Calculated properties

DFT-r2SCAN run on Cu2ZnSiTe2Se2 [C2], at 300 K finished: lattice thermal conductivity along the a axis within a single 100 nm grain = 2.5 W/(m·K), b-axis κph within one 100 nm crystallite = 2.9 W/(m·K), c-axis lattice thermal conductivity of a single 100 nm grain = 2.9 W/(m·K)
r2SCAN+U run on NiZnLa2O6 [#148], at 300 K finished: lattice thermal conductivity along the a axis within a single 100 nm grain = 2.0 W/(m·K), b-axis κph within one 100 nm crystallite = 2.0 W/(m·K), c-axis lattice thermal conductivity of a single 100 nm grain = 2.5 W/(m·K)
DFT-r2SCAN run on NbCu3Te2S2 [#35], at 600 K finished: lattice thermal conductivity along the a axis within a single 100 nm grain = 1.7 W/(m·K), b-axis κph within one 100 nm crystallite = 1.7 W/(m·K), c-axis lattice thermal conductivity of a single 100 nm grain = 1.5 W/(m·K)
DFT-r2SCAN run on strontium nitride bromide [#166], at 600 K finished: lattice thermal conductivity along the a axis within a single 100 nm grain = 1.8 W/(m·K), b-axis κph within one 100 nm crystallite = 1.8 W/(m·K), c-axis lattice thermal conductivity of a single 100 nm grain = 1.0 W/(m·K)
DFT-r2SCAN run on Bi2BaO6 [#162], at 600 K finished: lattice thermal conductivity along the a axis within a single 100 nm grain = 2.1 W/(m·K), b-axis κph within one 100 nm crystallite = 2.1 W/(m·K), c-axis lattice thermal conductivity of a single 100 nm grain = 1.1 W/(m·K)
r2SCAN+rVV10 run on Zn4CdTe4Se [#44], at 300 K finished: lattice thermal conductivity along the a axis within a single 100 nm grain = 4.2 W/(m·K), b-axis κph within one 100 nm crystallite = 2.6 W/(m·K), c-axis lattice thermal conductivity of a single 100 nm grain = 3.2 W/(m·K)
r2SCAN+U run on Ga2NiTeO6 [#15], at 600 K finished: lattice thermal conductivity along the a axis within a single 100 nm grain = 2.5 W/(m·K), b-axis κph within one 100 nm crystallite = 2.4 W/(m·K), c-axis lattice thermal conductivity of a single 100 nm grain = 4.0 W/(m·K)
DFT-r2SCAN run on BaMg2S3 [Immm], at 600 K finished: lattice thermal conductivity along the a axis within a single 100 nm grain = 1.4 W/(m·K), b-axis κph within one 100 nm crystallite = 1.8 W/(m·K), c-axis lattice thermal conductivity of a single 100 nm grain = 1.1 W/(m·K)
DFT-r2SCAN run on Zr3Lu4O12 [#1], at 600 K finished: lattice thermal conductivity along the a axis within a single 100 nm grain = 1.7 W/(m·K), b-axis κph within one 100 nm crystallite = 1.6 W/(m·K), c-axis lattice thermal conductivity of a single 100 nm grain = 1.5 W/(m·K)
r2SCAN+U run on FeRuO4 [I41md], at 600 K finished: lattice thermal conductivity along the a axis within a single 100 nm grain = 5.0 W/(m·K), b-axis κph within one 100 nm crystallite = 5.0 W/(m·K), c-axis lattice thermal conductivity of a single 100 nm grain = 5.6 W/(m·K)
r2SCAN+rVV10 run on cadmium diarsenide [#33], at 300 K finished: lattice thermal conductivity along the a axis within a single 100 nm grain = 1.9 W/(m·K), b-axis κph within one 100 nm crystallite = 1.8 W/(m·K), c-axis lattice thermal conductivity of a single 100 nm grain = 2.1 W/(m·K)
r2SCAN+rVV10 run on AlIn2AsSe3 [#8], at 600 K finished: lattice thermal conductivity along the a axis within a single 100 nm grain = 1.1 W/(m·K), b-axis κph within one 100 nm crystallite = 2.4 W/(m·K), c-axis lattice thermal conductivity of a single 100 nm grain = 1.2 W/(m·K)
r2SCAN+rVV10 run on potassium monophosphide [#19], at 300 K finished: lattice thermal conductivity along the a axis within a single 100 nm grain = 1.5 W/(m·K), b-axis κph within one 100 nm crystallite = 0.73 W/(m·K), c-axis lattice thermal conductivity of a single 100 nm grain = 0.73 W/(m·K)
DFT-r2SCAN run on diopside (calcium magnesium metasilicate), at 300 K finished: lattice thermal conductivity along the a axis within a single 100 nm grain = 4.8 W/(m·K), b-axis κph within one 100 nm crystallite = 4.0 W/(m·K), c-axis lattice thermal conductivity of a single 100 nm grain = 8.2 W/(m·K)
DFT-r2SCAN run on Cu2Ca3O5 [#71], at 600 K finished: lattice thermal conductivity along the a axis within a single 100 nm grain = 3.4 W/(m·K), b-axis κph within one 100 nm crystallite = 4.0 W/(m·K), c-axis lattice thermal conductivity of a single 100 nm grain = 2.8 W/(m·K)
DFT-r2SCAN run on hexagonal lanthanum oxysulfide [#164], at 300 K finished: lattice thermal conductivity along the a axis within a single 100 nm grain = 6.9 W/(m·K), b-axis κph within one 100 nm crystallite = 6.9 W/(m·K), c-axis lattice thermal conductivity of a single 100 nm grain = 4.1 W/(m·K)
DFT-r2SCAN run on Cu2Ba4O7 [#14], at 600 K finished: lattice thermal conductivity along the a axis within a single 100 nm grain = 1.5 W/(m·K), b-axis κph within one 100 nm crystallite = 1.5 W/(m·K), c-axis lattice thermal conductivity of a single 100 nm grain = 1.6 W/(m·K)
r2SCAN+rVV10 run on RhGeTe3 [R-3], at 600 K finished: lattice thermal conductivity along the a axis within a single 100 nm grain = 4.1 W/(m·K), b-axis κph within one 100 nm crystallite = 4.1 W/(m·K), c-axis lattice thermal conductivity of a single 100 nm grain = 0.42 W/(m·K)
r2SCAN+rVV10 run on Bi2MgCaSr [#36], at 300 K finished: lattice thermal conductivity along the a axis within a single 100 nm grain = 1.5 W/(m·K), b-axis κph within one 100 nm crystallite = 0.91 W/(m·K), c-axis lattice thermal conductivity of a single 100 nm grain = 0.80 W/(m·K)
DFT-r2SCAN run on FeSr3N3 [#176], at 300 K (remark: metallic, and in good metals electrons carry most of the heat; the lattice part leaves out scattering by electrons, so may be too high) finished: lattice thermal conductivity along the a axis within a single 100 nm grain = 2.2 W/(m·K), b-axis κph within one 100 nm crystallite = 2.2 W/(m·K), c-axis lattice thermal conductivity of a single 100 nm grain = 4.0 W/(m·K)
DFT-r2SCAN run on ilmenite-type MgSnO3 [R-3], at 600 K finished: lattice thermal conductivity along the a axis within a single 100 nm grain = 4.4 W/(m·K), b-axis κph within one 100 nm crystallite = 4.4 W/(m·K), c-axis lattice thermal conductivity of a single 100 nm grain = 3.8 W/(m·K)
r2SCAN+U run on VHf2Ba3O9 [#12], at 300 K finished: lattice thermal conductivity along the a axis within a single 100 nm grain = 4.2 W/(m·K), b-axis κph within one 100 nm crystallite = 3.9 W/(m·K), c-axis lattice thermal conductivity of a single 100 nm grain = 4.0 W/(m·K)
DFT-r2SCAN run on TiGe2O6 [#15], at 600 K finished: lattice thermal conductivity along the a axis within a single 100 nm grain = 1.5 W/(m·K), b-axis κph within one 100 nm crystallite = 1.6 W/(m·K), c-axis lattice thermal conductivity of a single 100 nm grain = 2.3 W/(m·K)
r2SCAN+U run on SrNiSi2O6 [C2/c], at 300 K finished: lattice thermal conductivity along the a axis within a single 100 nm grain = 3.9 W/(m·K), b-axis κph within one 100 nm crystallite = 3.3 W/(m·K), c-axis lattice thermal conductivity of a single 100 nm grain = 5.6 W/(m·K)
DFT-r2SCAN run on Cu4Tl3NaTe2O12 [#12], at 300 K finished: lattice thermal conductivity along the a axis within a single 100 nm grain = 0.37 W/(m·K), b-axis κph within one 100 nm crystallite = 0.89 W/(m·K), c-axis lattice thermal conductivity of a single 100 nm grain = 1.2 W/(m·K)
r2SCAN+rVV10 run on MgSrSe2 [#166], at 600 K finished: lattice thermal conductivity along the a axis within a single 100 nm grain = 1.5 W/(m·K), b-axis κph within one 100 nm crystallite = 1.5 W/(m·K), c-axis lattice thermal conductivity of a single 100 nm grain = 1.9 W/(m·K)
r2SCAN+rVV10 run on YSiTe3 [#162], at 300 K finished: lattice thermal conductivity along the a axis within a single 100 nm grain = 2.8 W/(m·K), b-axis κph within one 100 nm crystallite = 2.8 W/(m·K), c-axis lattice thermal conductivity of a single 100 nm grain = 0.62 W/(m·K)
DFT-r2SCAN run on RuBiSe [#14], at 300 K finished: lattice thermal conductivity along the a axis within a single 100 nm grain = 5.0 W/(m·K), b-axis κph within one 100 nm crystallite = 5.3 W/(m·K), c-axis lattice thermal conductivity of a single 100 nm grain = 5.2 W/(m·K)
DFT-r2SCAN run on BaSiO3 [R-3m], at 300 K finished: lattice thermal conductivity along the a axis within a single 100 nm grain = 2.7 W/(m·K), b-axis κph within one 100 nm crystallite = 2.7 W/(m·K), c-axis lattice thermal conductivity of a single 100 nm grain = 4.2 W/(m·K)
DFT-r2SCAN run on Cu2Ca4BaN4 [#130], at 600 K finished: lattice thermal conductivity along the a axis within a single 100 nm grain = 1.5 W/(m·K), b-axis κph within one 100 nm crystallite = 1.5 W/(m·K), c-axis lattice thermal conductivity of a single 100 nm grain = 2.2 W/(m·K)
DFT-r2SCAN run on melilite-type Be2La2GeO7, at 300 K finished: lattice thermal conductivity along the a axis within a single 100 nm grain = 4.0 W/(m·K), b-axis κph within one 100 nm crystallite = 4.0 W/(m·K), c-axis lattice thermal conductivity of a single 100 nm grain = 3.4 W/(m·K)